Simulation summary

When trigonal LiPbLaCl₆ in P-31c is calculated with r²SCAN+rVV10, the field gradient Vzz (Li) is -0.019 ×10²¹ V/m², the field gradient's asymmetry (Li) is 0.00, the quadrupole coupling size (Li) is 0.019 MHz, the highest NQR line (Li) is 0.009 MHz, the field gradient Vzz (Pb) is 0.99 ×10²¹ V/m² and the field gradient's asymmetry (Pb) is 0.00.

We ran r²SCAN+U on Li2MnCr2Ti2(PO4)6 in P-1 and found that its field gradient Vzz (Li) is 0.147 ×10²¹ V/m², its field gradient's asymmetry (Li) is 0.40, its quadrupole coupling size (Li) is 0.142 MHz, its highest NQR line (Li) is 0.073 MHz, its field gradient Vzz (Mn) is -4.12 ×10²¹ V/m² and its field gradient's asymmetry (Mn) is 0.63.

We ran r²SCAN on Sc2Pt6B in R-3m and found that its field gradient Vzz (Sc) is 0.60 ×10²¹ V/m², its field gradient's asymmetry (Sc) is 0.00, its quadrupole coupling size (Sc) is 3.18 MHz, its highest NQR line (Sc) is 0.682 MHz, its field gradient Vzz (B) is -0.27 ×10²¹ V/m² and its field gradient's asymmetry (B) is 0.00.

We ran r²SCAN+U on monoclinic Sr₂Co(CO₃)F₅ in P2₁/c and found that its field gradient Vzz (Co) is -1.86 ×10²¹ V/m², its field gradient's asymmetry (Co) is 0.27, its quadrupole coupling size (Co) is 18.9 MHz, its highest NQR line (Co) is 4.01 MHz, its field gradient Vzz (C) is 2.94 ×10²¹ V/m² and its field gradient's asymmetry (C) is 0.15.

We ran r²SCAN on hexagonal TlTaSi₃O₉ in P-6c2 and found that its field gradient Vzz (Si) is 2.07 ×10²¹ V/m² and its field gradient's asymmetry (Si) is 0.11.

When tetragonal LaFeAsO is calculated with r²SCAN, the field gradient Vzz (La) is 5.68 ×10²¹ V/m², the field gradient's asymmetry (La) is 0.30, the quadrupole coupling size (La) is 28.3 MHz, the highest NQR line (La) is 6.01 MHz, the field gradient Vzz (Fe) is 1.97 ×10²¹ V/m² and the field gradient's asymmetry (Fe) is 0.77.

We ran r²SCAN on tetragonal CeMg₂Si₂ in P4/mmm and found that its field gradient Vzz (Mg) is 0.56 ×10²¹ V/m², its field gradient's asymmetry (Mg) is 0.41, its quadrupole coupling size (Mg) is 2.69 MHz, its highest NQR line (Mg) is 0.782 MHz, its field gradient Vzz (Si) is 1.07 ×10²¹ V/m² and its field gradient's asymmetry (Si) is 0.01.

When orthorhombic MgZr₂Ta in Pmmm is calculated with r²SCAN, the field gradient Vzz (Mg) is 0.46 ×10²¹ V/m², the field gradient's asymmetry (Mg) is 0.77, the quadrupole coupling size (Mg) is 2.19 MHz, the highest NQR line (Mg) is 0.602 MHz, the field gradient Vzz (Zr) is 2.47 ×10²¹ V/m² and the field gradient's asymmetry (Zr) is 0.44.

When monoclinic SbP₂O₇ in P2₁ is calculated with r²SCAN, the field gradient Vzz (Sb) is 3.15 ×10²¹ V/m², the field gradient's asymmetry (Sb) is 0.77, the quadrupole coupling size (Sb) is 41.4 MHz and the highest NQR line (Sb) is 11.4 MHz.

We ran r²SCAN+rVV10 on monoclinic TlGeF₃ in P2₁/m and found that its field gradient Vzz (Tl) is -1.76 ×10²¹ V/m², its field gradient's asymmetry (Tl) is 0.58, its field gradient Vzz (Ge) is -19.0 ×10²¹ V/m², its field gradient's asymmetry (Ge) is 0.03, its quadrupole coupling size (Ge) is 90.1 MHz and its highest NQR line (Ge) is 15.0 MHz.

We ran r²SCAN on tetragonal Zr₄CoSi in P4/mcc and found that its field gradient Vzz (Zr) is 6.28 ×10²¹ V/m², its field gradient's asymmetry (Zr) is 0.70, its quadrupole coupling size (Zr) is 26.7 MHz, its highest NQR line (Zr) is 7.43 MHz, its field gradient Vzz (Co) is -3.50 ×10²¹ V/m² and its field gradient's asymmetry (Co) is 0.00.

We ran r²SCAN+rVV10 on monoclinic Li₃ZrCl₇ in Cm and found that its field gradient Vzz (Zr) is 1.79 ×10²¹ V/m², its field gradient's asymmetry (Zr) is 0.42, its quadrupole coupling size (Zr) is 7.61 MHz and its highest NQR line (Zr) is 2.21 MHz.

We ran r²SCAN on Sr2Ru2O7 in Fd-3m and found that its field gradient Vzz (Sr) is -20.7 ×10²¹ V/m², its field gradient's asymmetry (Sr) is 0.14, its quadrupole coupling size (Sr) is 153 MHz, its highest NQR line (Sr) is 25.4 MHz, its field gradient Vzz (Ru) is -0.83 ×10²¹ V/m² and its field gradient's asymmetry (Ru) is 0.70.

When MgRhGe in Pnma is calculated with r²SCAN, the field gradient Vzz (Ge) is 8.87 ×10²¹ V/m², the field gradient's asymmetry (Ge) is 0.21, the quadrupole coupling size (Ge) is 42.1 MHz and the highest NQR line (Ge) is 6.98 MHz.

When tetragonal La₆FeNiIn₂ in I4mm is calculated with r²SCAN, the field gradient Vzz (In) is -1.03 ×10²¹ V/m², the field gradient's asymmetry (In) is 0.90, the quadrupole coupling size (In) is 19.3 MHz and the highest NQR line (In) is 2.99 MHz.

When orthorhombic Zr₂TiZn₂ in Cmmm is calculated with r²SCAN, the field gradient Vzz (Zr) is -6.26 ×10²¹ V/m², the field gradient's asymmetry (Zr) is 0.38, the quadrupole coupling size (Zr) is 26.6 MHz, the highest NQR line (Zr) is 7.77 MHz, the field gradient Vzz (Ti) is 1.49 ×10²¹ V/m² and the field gradient's asymmetry (Ti) is 0.39.

When orthorhombic Sm(OH)₂Cl in Pnma is calculated with r²SCAN, the field gradient Vzz (Cl) is -4.52 ×10²¹ V/m², the field gradient's asymmetry (Cl) is 0.52, the quadrupole coupling size (Cl) is 8.92 MHz and the highest NQR line (Cl) is 4.66 MHz.

We ran r²SCAN+rVV10 on orthorhombic CsCdNpSe₃ in Cmcm and found that its field gradient Vzz (Cs) is 3.80 ×10²¹ V/m², its field gradient's asymmetry (Cs) is 0.24, its quadrupole coupling size (Cs) is 0.316 MHz, its highest NQR line (Cs) is 0.067 MHz, its field gradient Vzz (Cd) is -7.52 ×10²¹ V/m² and its field gradient's asymmetry (Cd) is 0.05.

When orthorhombic Y₃NbN₄ in Cmmm is calculated with r²SCAN, the field gradient Vzz (Nb) is -3.69 ×10²¹ V/m², the field gradient's asymmetry (Nb) is 0.83, the quadrupole coupling size (Nb) is 28.6 MHz and the highest NQR line (Nb) is 4.48 MHz.

We ran r²SCAN on tetragonal CsAgH₂ in I-42d and found that its field gradient Vzz (Cs) is 0.013 ×10²¹ V/m², its field gradient's asymmetry (Cs) is 0.00, its quadrupole coupling size (Cs) is 0.0011 MHz, its highest NQR line (Cs) is 0.0002 MHz, its field gradient Vzz (Ag) is 0.099 ×10²¹ V/m² and its field gradient's asymmetry (Ag) is 0.00.

When tetragonal Hf₂AuSi₂ in P4/mbm is calculated with r²SCAN, the field gradient Vzz (Hf) is 9.63 ×10²¹ V/m², the field gradient's asymmetry (Hf) is 0.90, the quadrupole coupling size (Hf) is 785 MHz, the highest NQR line (Hf) is 153 MHz and the field gradient Vzz (Si) is -3.21 ×10²¹ V/m².

When orthorhombic SrAg₂InGe in Imm2 is calculated with r²SCAN, the field gradient Vzz (Sr) is 2.83 ×10²¹ V/m², the field gradient's asymmetry (Sr) is 0.65, the quadrupole coupling size (Sr) is 20.9 MHz, the highest NQR line (Sr) is 3.36 MHz, the field gradient Vzz (In) is -4.86 ×10²¹ V/m² and the field gradient's asymmetry (In) is 0.53.

When orthorhombic Ti₃Mo₂Zn in Cmmm is calculated with r²SCAN, the field gradient Vzz (Mo) is -5.48 ×10²¹ V/m², the field gradient's asymmetry (Mo) is 0.94, the quadrupole coupling size (Mo) is 2.92 MHz, the highest NQR line (Mo) is 0.779 MHz, the field gradient Vzz (Zn) is 2.95 ×10²¹ V/m² and the field gradient's asymmetry (Zn) is 0.39.

When Ca2Sc4As3O2 in I4/mmm is calculated with r²SCAN, the field gradient Vzz (Ca) is -1.87 ×10²¹ V/m², the field gradient's asymmetry (Ca) is 0.00, the quadrupole coupling size (Ca) is 1.85 MHz, the highest NQR line (Ca) is 0.396 MHz, the field gradient Vzz (Sc) is -4.77 ×10²¹ V/m² and the field gradient's asymmetry (Sc) is 0.66.

When La3AgAu3 in Imm2 is calculated with r²SCAN, the field gradient Vzz (Ag) is 12.8 ×10²¹ V/m² and the field gradient's asymmetry (Ag) is 0.47.

When Nb6Mo2Ga in P-3m1 is calculated with r²SCAN, the field gradient Vzz (Mo) is 0.27 ×10²¹ V/m², the field gradient's asymmetry (Mo) is 0.00, the quadrupole coupling size (Mo) is 0.142 MHz, the highest NQR line (Mo) is 0.043 MHz, the field gradient Vzz (Ga) is -1.50 ×10²¹ V/m² and the field gradient's asymmetry (Ga) is 0.00.

We ran r²SCAN on Sr3Zn2In2 in C2/m and found that its field gradient Vzz (Zn) is 6.42 ×10²¹ V/m², its field gradient's asymmetry (Zn) is 0.52, its quadrupole coupling size (Zn) is 18.9 MHz, its highest NQR line (Zn) is 5.42 MHz, its field gradient Vzz (In) is -12.2 ×10²¹ V/m² and its field gradient's asymmetry (In) is 0.84.

We ran r²SCAN+rVV10 on hexagonal Fr₂KAs in P6₃/mmc and found that its field gradient Vzz (As) is 3.05 ×10²¹ V/m², its field gradient's asymmetry (As) is 0.00, its quadrupole coupling size (As) is 22.9 MHz and its highest NQR line (As) is 11.5 MHz.

When orthorhombic NbVCoPt in Pmmm is calculated with r²SCAN, the field gradient Vzz (Nb) is 1.38 ×10²¹ V/m², the field gradient's asymmetry (Nb) is 0.67, the quadrupole coupling size (Nb) is 10.7 MHz, the highest NQR line (Nb) is 1.72 MHz, the field gradient Vzz (V) is -1.84 ×10²¹ V/m² and the field gradient's asymmetry (V) is 0.29.

We ran r²SCAN on monoclinic La₅Bi₂O₁₂ in C2/m and found that its field gradient Vzz (Bi) is -21.1 ×10²¹ V/m², its field gradient's asymmetry (Bi) is 0.71, its quadrupole coupling size (Bi) is 215 MHz and its highest NQR line (Bi) is 34.3 MHz.

We ran r²SCAN+rVV10 on monoclinic La₄GeAsS₂ in P2/m and found that its field gradient Vzz (Ge) is 0.89 ×10²¹ V/m², its field gradient's asymmetry (Ge) is 0.11, its quadrupole coupling size (Ge) is 4.22 MHz, its highest NQR line (Ge) is 0.702 MHz, its field gradient Vzz (As) is 1.78 ×10²¹ V/m² and its field gradient's asymmetry (As) is 0.49.

When monoclinic Rh₄Ge₃As in Pm is calculated with r²SCAN, the field gradient Vzz (As) is -9.07 ×10²¹ V/m², the field gradient's asymmetry (As) is 0.27, the quadrupole coupling size (As) is 68.2 MHz and the highest NQR line (As) is 34.5 MHz.